Computed values

CaMgPd2Si2 (P-3m1), -0.5% uniaxial strain along [11-20] by PBEsol+DMFT -> electronic specific-heat coefficient γ 5.832 mJ/(mol K²)
As2 Gd1 Pd3 (#12) by r²SCAN -> E_hull 0.0 meV/atom, cohesive energy 4.52 eV atom⁻¹, electronic DOS g(EF) 0.43 per eV per atom, bare electronic specific heat coefficient γ 6.00 mJ/(mol K²), theoretical density 9.69 g/cm3
Ag1 Pd2 Pt1 Sc4 (#166) by r²SCAN -> E_hull 14 meV/atom, cohesive energy 4.97 eV atom⁻¹, electronic DOS g(EF) 0.57 per eV per atom, bare electronic specific heat coefficient γ 10.80 mJ/(mol K²), theoretical density 7.89 g/cm3, E_form (SOC) -0.856 eV atom⁻¹
Au1 Fe4 Nb1 (#216) by r²SCAN -> E_hull 35 meV/atom, cohesive energy 4.78 eV atom⁻¹, electronic DOS g(EF) 0.95 per eV per atom, bare electronic specific heat coefficient γ 13.38 mJ/(mol K²), theoretical density 10.51 g/cm3, E_form (SOC) -0.039 eV atom⁻¹
VCo9Al2 (P4/mmm) by r²SCAN -> E_hull 120 meV/atom, cohesive energy 4.65 eV atom⁻¹, electronic DOS g(EF) 0.71 per eV per atom, bare electronic specific heat coefficient γ 20.0 mJ/(mol K²), theoretical density 7.75 g/cm3
BaMgAgSb2 (I-4m2) by r2SCAN+rVV10 -> E_hull 73 meV/atom, cohesive energy 3.26 eV atom⁻¹, electronic DOS g(EF) 0.38 per eV per atom, bare electronic specific heat coefficient γ 4.45 mJ/(mol K²), theoretical density 6.01 g/cm3, E_form (SOC) -0.702 eV atom⁻¹
Au6 La2 Si3 (#189) by r²SCAN -> E_hull 0.0 meV/atom, cohesive energy 4.50 eV atom⁻¹, electronic DOS g(EF) 0.41 per eV per atom, bare electronic specific heat coefficient γ 10.6 mJ/(mol K²), theoretical density 11.33 g/cm3, E_form (SOC) -0.667 eV atom⁻¹
cobaltkieserite (CoSO4·H2O) by r2SCAN+U -> constant-volume heat capacity (Cv, 50 K) 19.8 J/(mol K), constant-volume heat capacity (Cv, 100 K) 54.0 J/(mol K), constant-volume heat capacity (Cv, 200 K) 99.0 J/(mol K), constant-volume heat capacity (Cv, 298 K) 127.8 J/(mol K), constant-volume heat capacity (Cv, 600 K) 173.7 J/(mol K), constant-volume heat capacity (Cv, 1000 K) 196.2 J/(mol K)
a-SiO2–BaO–B2O3–La2O3 (51.4 mol% SiO2, 34.3 mol% BaO, 10.3 mol% B2O3, 4 mol% La2O3) by r2SCAN+rVV10 (remark: a learned potential made the glass) -> phonon entropy at 300 K 2.35 k_B per atom, zero-point energy per atom 89.2 meV/atom
Nb1 Ta2 (#139) by GGA-PBEsol -> lowest Γ-point phonon frequency excluding acoustic modes (imaginary reported as negative) 138.5 cm-1, average linear CTE at 300 K 6.796 ppm/°C, Grüneisen constant γ at 300 K 1.736, isobaric heat capacity at 300 K 75.78 J/(mol K), S_298.15 117.21 J/(mol K)
Ag1 Nb1 Ni4 (#216) by PBEsol+DMFT -> electronic specific-heat coefficient γ 11.316 mJ/(mol K²)
N2 O3 Ti3 (#63) by r2SCAN, harmonic, at constant volume -> molar heat capacity at constant volume at 298 K (harmonic, r²SCAN) 143.2 J/(mol K)
Hf4 Ni1 (#139) by PBEsol+DMFT -> electronic specific-heat coefficient γ 12.530 mJ/(mol K²)
ErPd3S4 (Pm-3n) by r²SCAN -> E_hull 18 meV/atom, electronic DOS g(EF) 0.42 per eV per atom, bare electronic specific heat coefficient γ 7.92 mJ/(mol K²), theoretical density 6.94 g/cm3
Ag1 N1 Y3 (#74) by r²SCAN -> E_hull 0.0 meV/atom, cohesive energy 4.92 eV atom⁻¹, electronic DOS g(EF) 0.76 per eV per atom, bare electronic specific heat coefficient γ 8.95 mJ/(mol K²), theoretical density 5.96 g/cm3
Hf2 In1 Ti1 (#123) by r²SCAN -> E_hull 18 meV/atom, cohesive energy 5.12 eV atom⁻¹, electronic DOS g(EF) 0.35 per eV per atom, bare electronic specific heat coefficient γ 3.28 mJ/(mol K²), theoretical density 10.34 g/cm3, E_form (SOC) -0.176 eV atom⁻¹